Calculated properties

compound & space group & functional & result \\
\hline
Sr$_3$In$_3$Al$_2$ & Cmcm & r2SCAN & unit cell volume (Z = 4) 943.4 Å³ \\
YGaAl$_2$O$_6$ & Pm & SevenNet-0 (machine-learned potential) & unit cell volume 234.3 Å³; number of formula units Z 2 \\